First-principles data

| crystal | symmetry | system | functional | remark | result |
|---|---|---|---|---|---|
| AlO$_{6}$Sc$_{3}$ | R$\bar{3}$, no. 148 | hole carriers | HSE06 + SOC | - | S (900 K, doping 1e+18 cm⁻³) 842 μV/K; S (900 K, doping 1e+19 cm⁻³) 644 μV/K; S (900 K, doping 1e+20 cm⁻³) 446 μV/K; S (900 K, doping 1e+21 cm⁻³) 248 μV/K |
| Ca3PbH2 | Cmcm | electrons | r2SCAN + SOC | The undoped crystal's own electrons and holes change the coefficient by 10 μV/K or more up to 10¹⁸ per cm³ at 300 K, up to 10¹⁹ at 600 K and up to 10¹⁹ at 900 K, and the second set's often at heavier doping and lower temperature too. Those values hang on the gap, and on giving electrons and holes the same relaxation time. r2SCAN usually makes a gap too narrow. HSE06 gives these bands a gap of 0.26 eV | S (900 K, doping 1e+18 cm⁻³) -106 μV/K; S (900 K, doping 1e+19 cm⁻³) -129 μV/K; S (900 K, doping 1e+20 cm⁻³) -134 μV/K |
| AlInS$_{3}$ | Cmc2$_{1}$, no. 36 | hole carriers | HSE06 + SOC | - | S (900 K, doping 1e+18 cm⁻³) 809 μV/K; S (900 K, doping 1e+19 cm⁻³) 611 μV/K; S (900 K, doping 1e+20 cm⁻³) 413 μV/K; S (900 K, doping 1e+21 cm⁻³) 223 μV/K |
| AlGa$_{7}$P$_{8}$ | F$\bar{4}$3m, no. 216 | hole carriers | HSE06 + SOC | - | S (900 K, doping 1e+18 cm⁻³) 682 μV/K; S (900 K, doping 1e+19 cm⁻³) 484 μV/K; S (900 K, doping 1e+20 cm⁻³) 290 μV/K; S (900 K, doping 1e+21 cm⁻³) 116 μV/K |
| As$_{2}$STe$_{2}$ | R$\bar{3}$m, no. 166 | hole carriers | HSE06 + SOC | - | S (900 K, doping 1e+18 cm⁻³) 364 μV/K; S (900 K, doping 1e+19 cm⁻³) 523 μV/K; S (900 K, doping 1e+20 cm⁻³) 334 μV/K; S (900 K, doping 1e+21 cm⁻³) 152 μV/K |
| AsIn$_{3}$Se$_{3}$ | Pmn2$_{1}$, no. 31 | CB electrons | r2SCAN + SOC | The undoped crystal's own electrons and holes change the coefficient by 10 μV/K or more up to 10¹⁸ per cm³ at 900 K, and the second set's often at heavier doping and lower temperature too. Those values hang on the gap, and on giving electrons and holes the same relaxation time. r2SCAN usually makes a gap too narrow. HSE06 gives these bands a gap of 1.01 eV | S (900 K, doping 1e+18 cm⁻³) -269 μV/K; S (900 K, doping 1e+19 cm⁻³) -185 μV/K; S (900 K, doping 1e+20 cm⁻³) -67 μV/K |
| laffittite (AgAsHgS$_{3}$) | - | CB electrons | r2SCAN + SOC | - | S (900 K, doping 1e+18 cm⁻³) -586 μV/K; S (900 K, doping 1e+19 cm⁻³) -389 μV/K; S (900 K, doping 1e+20 cm⁻³) -201 μV/K; S (900 K, doping 1e+21 cm⁻³) -81 μV/K |
| Hf$_{2}$Ni$_{4}$Sb$_{4}$Zr | I$\bar{4}$2m, no. 121 | hole carriers | r2SCAN + SOC | The undoped crystal's own electrons and holes change the coefficient by 10 μV/K or more up to 10¹⁸ per cm³ at 600 K and up to 10¹⁹ at 900 K, and the second set's often at heavier doping and lower temperature too. Those values, of which some even have their sign reversed, hang on the gap, and on giving electrons and holes the same relaxation time. HSE06 gives these bands a gap of 0.87 eV | S (900 K, doping 1e+18 cm⁻³) -37 μV/K; S (900 K, doping 1e+19 cm⁻³) 400 μV/K; S (900 K, doping 1e+20 cm⁻³) 371 μV/K; S (900 K, doping 1e+21 cm⁻³) 182 μV/K |
| O$_{7}$PbZr$_{3}$ | P2$_{1}$/m, no. 11 | hole carriers | HSE06 + SOC | - | S (900 K, doping 1e+18 cm⁻³) 749 μV/K; S (900 K, doping 1e+19 cm⁻³) 550 μV/K; S (900 K, doping 1e+20 cm⁻³) 352 μV/K; S (900 K, doping 1e+21 cm⁻³) 153 μV/K |
| HfS$_{5}$SeZr | Pm, no. 6 | CB electrons | HSE06 + SOC | - | S (900 K, doping 1e+18 cm⁻³) -689 μV/K; S (900 K, doping 1e+19 cm⁻³) -491 μV/K; S (900 K, doping 1e+20 cm⁻³) -296 μV/K; S (900 K, doping 1e+21 cm⁻³) -120 μV/K |
| NaSmSe2 | R-3m | electrons | r2SCAN + SOC | - | S (900 K, doping 1e+18 cm⁻³) -670 μV/K; S (900 K, doping 1e+19 cm⁻³) -472 μV/K; S (900 K, doping 1e+20 cm⁻³) -277 μV/K; S (900 K, doping 1e+21 cm⁻³) -112 μV/K |
| Li$_{2}$SeO$_{4}$·H$_{2}$O | P2$_{1}$, no. 4 | CB electrons | HSE06 + SOC | - | S (900 K, doping 1e+18 cm⁻³) -585 μV/K; S (900 K, doping 1e+19 cm⁻³) -387 μV/K; S (900 K, doping 1e+20 cm⁻³) -198 μV/K; S (900 K, doping 1e+21 cm⁻³) -55 μV/K |
| AsDyO$_{4}$ | I4$_{1}$/amd, no. 141 | hole carriers | r2SCAN + SOC | - | S (900 K, doping 1e+18 cm⁻³) 876 μV/K; S (900 K, doping 1e+19 cm⁻³) 677 μV/K; S (900 K, doping 1e+20 cm⁻³) 479 μV/K; S (900 K, doping 1e+21 cm⁻³) 281 μV/K |
| NaCl-type BaO | - | hole carriers | r2SCAN + SOC | - | S (900 K, doping 1e+18 cm⁻³) 835 μV/K; S (900 K, doping 1e+19 cm⁻³) 637 μV/K; S (900 K, doping 1e+20 cm⁻³) 440 μV/K; S (900 K, doping 1e+21 cm⁻³) 252 μV/K |
| BaAg2GeSeS3 | P1 | electrons | HSE06 + SOC | - | S (900 K, doping 1e+18 cm⁻³) -551 μV/K; S (900 K, doping 1e+19 cm⁻³) -356 μV/K; S (900 K, doping 1e+20 cm⁻³) -181 μV/K; S (900 K, doping 1e+21 cm⁻³) -72 μV/K |
| AsO$_{5}$P | C2/c, no. 15 | CB electrons | r2SCAN + SOC | - | S (900 K, doping 1e+18 cm⁻³) -617 μV/K; S (900 K, doping 1e+19 cm⁻³) -419 μV/K; S (900 K, doping 1e+20 cm⁻³) -230 μV/K; S (900 K, doping 1e+21 cm⁻³) -90 μV/K |
| O$_{3}$Pb$_{2}$ | Cmcm, no. 63 | CB electrons | HSE06 + SOC | - | S (900 K, doping 1e+18 cm⁻³) -541 μV/K; S (900 K, doping 1e+19 cm⁻³) -345 μV/K; S (900 K, doping 1e+20 cm⁻³) -164 μV/K |
| HoP$_{5}$ | P2$_{1}$/m, no. 11 | CB electrons | hybrid DFT (HSE06) | - | S (900 K, doping 1e+18 cm⁻³) -322 μV/K; S (900 K, doping 1e+19 cm⁻³) -356 μV/K; S (900 K, doping 1e+20 cm⁻³) -178 μV/K |
| MgCd4Se5 | I-4 | electrons | HSE06 + SOC | - | S (900 K, doping 1e+18 cm⁻³) -389 μV/K; S (900 K, doping 1e+19 cm⁻³) -202 μV/K; S (900 K, doping 1e+20 cm⁻³) -70 μV/K |
| MgS$_{3}$Zn$_{2}$ | Cmc2$_{1}$, no. 36 | CB electrons | r2SCAN + SOC | - | S (900 K, doping 1e+18 cm⁻³) -452 μV/K; S (900 K, doping 1e+19 cm⁻³) -258 μV/K; S (900 K, doping 1e+20 cm⁻³) -99 μV/K |
| B$_{2}$Ba$_{2}$S$_{6}$Sr | C2/m, no. 12 | hole carriers | HSE06 + SOC | - | S (900 K, doping 1e+18 cm⁻³) 703 μV/K; S (900 K, doping 1e+19 cm⁻³) 505 μV/K; S (900 K, doping 1e+20 cm⁻³) 308 μV/K; S (900 K, doping 1e+21 cm⁻³) 125 μV/K |
| CdCu$_{2}$GeS$_{2}$Te$_{2}$ | C2, no. 5 | CB electrons | r2SCAN + SOC | The undoped crystal's own electrons and holes change the coefficient by 10 μV/K or more up to 10¹⁸ per cm³ at 600 K and up to 10¹⁹ at 900 K, and the second set's often at heavier doping and lower temperature too. Those values hang on the gap, and on giving electrons and holes the same relaxation time. r2SCAN usually makes a gap too narrow. HSE06 gives these bands a gap of 0.97 eV | S (900 K, doping 1e+18 cm⁻³) -180 μV/K; S (900 K, doping 1e+19 cm⁻³) -249 μV/K; S (900 K, doping 1e+20 cm⁻³) -163 μV/K |
| I$_{2}$MgO$_{6}$ | P2$_{1}$, no. 4 | hole carriers | HSE06 + SOC | The holes are so heavy that they may hop rather than move in bands, which the calculation assumes | S (900 K, doping 1e+18 cm⁻³) 848 μV/K; S (900 K, doping 1e+19 cm⁻³) 650 μV/K; S (900 K, doping 1e+20 cm⁻³) 451 μV/K; S (900 K, doping 1e+21 cm⁻³) 254 μV/K |
| SeTe$_{3}$Zn$_{4}$ | P$\bar{4}$3m, no. 215 | hole carriers | r2SCAN + SOC | - | S (900 K, doping 1e+18 cm⁻³) 621 μV/K; S (900 K, doping 1e+19 cm⁻³) 423 μV/K; S (900 K, doping 1e+20 cm⁻³) 234 μV/K; S (900 K, doping 1e+21 cm⁻³) 96 μV/K |